formula  space group  system  method  remark  result
La3AlCrS7  P2_1  -  DFT (r2SCAN)  -  single-axis rms displacement u_rms (La, 298 K) 0.094 angstrom; single-axis rms displacement u_rms (Al, 298 K) 0.092 angstrom; single-axis rms displacement u_rms (Cr, 298 K) 0.099 angstrom; single-axis rms displacement u_rms (S, 298 K) 0.097 angstrom
MoCr2Si6  C222  -  hybrid DFT (HSE06)  -  ε_inf 23.7; optical index n 4.87; optical birefringence 0.504; R (below Eg) 0.434; electronic polarizability 23.2 Å³ per formula unit
TiIrCoCu  Pmmm  -  DFT (PBEsol)  -  net magnetization 0.16 μ_B/atom
BiTaO4 (bismuth tantalate)  Cm  -  HSE06+BSE  -  binding energy of the lowest Q = 0 exciton 0.409 eV; refractive index at 589 nm including excitonic effects 2.320
C7H3N2NaO6  P3_121  -  r²SCAN and r²SCAN+rVV10  -  ε_inf 2.80; phonon contribution to the static permittivity 1.13; optical index n 1.67; optical birefringence 0.028; R (below Eg) 0.063; electronic polarizability 18.3 Å³ per formula unit
C15 NpOs2 (100) surface  -  terminated by half a plane of Os, with Np beneath  DFT (r2SCAN)  -  specific surface energy 2.51 J/m²
Mo2P3  P-6m2  -  DFT (r2SCAN)  -  ρ × λ (worst axis) 228 ×10⁻¹⁶ Ω m²
TiNi3  R-3m  -  PET-OMat-S (machine-learned potential)  -  wavenumber of the lowest-lying optical phonon at the Brillouin zone centre (negative if imaginary) 129.7 cm-1
Ag5FBr4  I4/mmm  -  GFN1-xTB (tight binding)  doubtful  direction-averaged hole mass mh (harmonic mean) 1.633 mₑ
Ti3Ga2Al (110) surface  Cmmm  Ti-terminated, with Ga, Ti and Ga beneath  DFT (r2SCAN)  -  E_vac − EF 3.29 eV
Zr4AlAs  P4/mcc  -  DFT (r2SCAN)  -  ρ × λ (worst axis) 24.0 ×10⁻¹⁶ Ω m²
ordered Hf0.5Ti0.5W2N  P2_1/m  2:2 superlattice  MACE-MPA-0 (machine-learned potential)  -  formation energy from the elements -0.76 eV per atom
Cu2Ni2Mo3O12  Pnma  -  r²SCAN+U  -  largest atomic magnetic moment 1.68 μ_B; magnetization 0.00 T; energy of the lowest non-ferromagnetic order relative to the ferromagnetic state -5 meV per magnetic atom
C28H30MnN4O8  P-1  -  r²SCAN+rVV10  -  onset of opposite-spin states below the top of the valence band 2.05 eV; absolute difference between majority- and minority-spin CBM energies 0.03 eV
Ag9GaS6  P1  -  r²SCAN + SOC  The undoped crystal's own electrons and holes change the coefficient by 10 μV/K or more up to 10¹⁹ per cm³ at 600 K and up to 10²⁰ at 900 K, and the second set's often at heavier doping and lower temperature too. Those values, of which some even have their sign reversed, hang on the gap, and on giving electrons and holes the same relaxation time. r2SCAN usually makes a gap too narrow. HSE06 gives these bands a gap of 0.89 eV  Seebeck coefficient S (undoped, DOS scattering, 300 K) -573 uV/K; Seebeck coefficient S (undoped, DOS scattering, 600 K) -265 uV/K; Seebeck coefficient S (undoped, DOS scattering, 900 K) -168 uV/K
Ti2ON2  P1  -  r²SCANh  -  calculated Eg 1.90 eV
BiSbTe2S  R3m  holes  HSE06 + SOC  -  maximum S²σ/τ at 600 K 41 ×10¹⁰ W/(m K² s); maximum S²σ/τ at 900 K 69 ×10¹⁰ W/(m K² s)
CsMgAgSe2  Cmme  using the CsMgAgS2 cell parameters  HSEsol  -  calculated smallest valence-to-conduction band gap at the same k-point 2.975 eV
LiSmEuS3  C2/m  -  DFT (r2SCAN)  -  cell volume per atom 22.6 Å³ per atom
amorphous Cu-Zr (41 at.% Zr, balance Cu)  -  -  DFT (r2SCAN)  a learned potential made the glass  volumetric mass density 7.61 g/cm3
CoNi3Ge2  P3m1  -  DFT (r2SCAN)  -  density of states within about 0.4 eV of the Fermi energy 0.662 states/eV per atom
GeInSbSe  P3m1  -  DFT (LDA)  -  C44 21.28 GPa; ν_VRH 0.262
CuZn3W4O16  P2  -  DFT (r2SCAN)  -  cell volume per atom 10.9 Å³ per atom
WMoCrC3  P-6  Ni_{Cr} defect, 1/6 substitution  HSEsol  -  density of states within about 0.4 eV of the Fermi energy 0.225 states/eV per atom